At the r²SCAN level, MgHf$_2$N$_3$ in Pnma shows an imaginary part of the interband dielectric function at 0.5 eV of 14, an imaginary part of the interband dielectric function at 0.75 eV of 8.3, an imaginary part of the interband dielectric function at 1 eV of 8.7, an imaginary part of the interband dielectric function at 1.25 eV of 5.6, an imaginary part of the interband dielectric function at 1.5 eV of 3.7 and an imaginary part of the interband dielectric function at 2 eV of 1.9.
At the r²SCAN level, La$_2$CoNi$_3$Ge$_4$ in P$\bar{4}$m2 shows a DOS at E$_F$ of 0.56 per eV per atom.
According to HSE, In$_2$Te$_2$S in C2/m has a calculated monolayer band gap of 2.10 eV.
According to r²SCAN, Sc$_2$RuSnC in P4/mmm has a resistivity–mean free path product along the worst axis of 13.1 ×10⁻¹⁶ Ω m².